| crystal | symmetry | method | anisotropic Migdal–Eliashberg critical temperature T_c calculated with r²SCAN [K] |
|---|---|---|---|
| tantalum diboride (TaB2) | R-3m, #166 | anisotropic Eliashberg theory in r2SCAN | 0.0 |